r2SCAN+rVV10 with HSE06 band edges run on cubic SiGe (110) with a TiO2 (112) [I41/amd] overlayer finished: valence offset (film less substrate) = -3.29 eV, conduction offset (film less substrate) = -0.71 eV